DFT results

compound & space group & functional & remark & result \\
\hline
Tl3BiSe3 & R3m & DFT (r2SCAN) & - & total magnetic moment 0.00 μB/formula unit \\
Cu6MnV2F18 & P-3m1 & DFT (r2SCAN) & another spin order may be lower & total magnetic moment 5.00 μB/formula unit \\
titanite-type NaFeAsO$_{4}$F & - & r²SCAN+U & - & total magnetic moment 0.00 μB per formula unit \\
In2BiSb & I-42d & r²SCAN+rVV10 & - & magnetic moment per formula unit 0.00 μB \\
tetragonal VZrGe & I4/mmm & DFT (r2SCAN) & - & magnetic moment 0.00 μB per formula unit \\
Cs2PdF4 & I4/mmm & r²SCAN+rVV10 & - & net magnetic moment 0.00 μB/formula unit \\
NbMnGe & P-62m & DFT (r2SCAN) & - & net magnetic moment 0.00 μB/formula unit \\
1T-TaTe2 & P-3m1 & r²SCAN+rVV10 & - & net magnetic moment 0.00 μB/formula unit \\
LaBiCo2O6 & P4mm & r²SCAN+U & - & magnetic moment per formula unit 0.00 μB \\
monoclinic GaFeMn$_{4}$ & C2/m & DFT (r2SCAN) & - & total spin moment per formula unit 0.00 μB \\
tetragonal RuSi$_{2}$ & P4/mmm & DFT (r2SCAN) & - & net magnetic moment 0.00 μB/formula unit \\
Lu3Th & Pm-3m & DFT (r2SCAN) & - & net moment 0.00 μB/formula unit \\
orthorhombic CoInBa$_{2}$O$_{5}$ & Imma & DFT (r2SCAN) & - & total magnetic moment 0.00 μB/formula unit \\
NaTlCuCl6 & C2 & r²SCAN+rVV10 & - & magnetic moment 0.00 μB per formula unit \\
cubic ZnAuRuV & F-43m & HSEsol & another spin order may be lower & net magnetic moment 1.99 μB/formula unit \\
monoclinic lead nickel tungstate (Pb$_{2}$NiWO$_{6}$) & C2/m & DFT (PBEsol) & another spin order may be lower & magnetic moment 2.0 μB per formula unit \\
hexagonal Pb$_{2}$InRh$_{3}$ & P-6m2 & DFT (PBEsol) & - & magnetic moment 0.00 μB/formula unit \\
tetragonal PrSCl & P4/nmm & hybrid DFT (HSE06) & another spin order may be lower & magnetic moment 2.00 μB per formula unit \\
trigonal PdNi$_{2}$O$_{6}$ & P-31m & r²SCAN+rVV10 & - & total spin moment 0.00 μB per formula unit \\
monoclinic CrVO$_{5}$P & C2/c & r²SCAN+rVV10 & - & magnetic moment per formula unit 0.00 μB \\
cubic PtNiSc$_{2}$ & Fm-3m & DFT (r2SCAN) & - & magnetic moment 0.00 μB/formula unit \\
monoclinic Ga$_{2}$CaSrLi$_{2}$N$_{4}$ & P2$_{1}$/c & DFT (r2SCAN) & - & magnetic moment 0.00 μB/formula unit \\
SrFeSn3 & I4mm & DFT (r2SCAN) & - & total magnetic moment 1.91 μB/formula unit \\
tetragonal ZrGa$_{2}$ZnN$_{4}$ & I-42m & DFT (r2SCAN) & - & magnetic moment 0.00 μB per formula unit \\
rhombohedral Hg$_{3}$GeF$_{6}$ & R-3 & rev-vdW-DF2 & - & total magnetic moment 0.00 μB/formula unit \\
rhombohedral Ta$_{2}$Ba$_{3}$O$_{8}$ & R-3m & DFT (r2SCAN) & - & total spin moment per formula unit 0.00 μB \\
Ag2GaSe2I & I-4m2 & r²SCAN+rVV10 & - & total spin moment 0.00 μB per formula unit \\
monoclinic Ni$_{3}$AgBa$_{2}$F$_{12}$ & C2/m & r²SCAN+U & - & magnetic moment 1.00 μB per formula unit \\
tetragonal Ta$_{4}$N$_{5}$ & I4/m & r²SCAN+rVV10 & - & magnetic moment 0.00 μB/formula unit \\
orthorhombic lithium trifluoroberyllate (LiBeF$_{3}$) & Ibam & hybrid DFT (HSE06) & - & magnetic moment per formula unit 0.00 μB \\
triclinic Fe$_{3}$Mn$_{4}$ & P1 & DFT (r2SCAN) & - & magnetic moment 8.67 μB/formula unit \\
tetragonal PrCs$_{3}$N$_{2}$ & P-42$_{1}$m & DFT (r2SCAN) & 4f moments left out; the magnetic order is undecided & total magnetization 0.68 μB per formula unit \\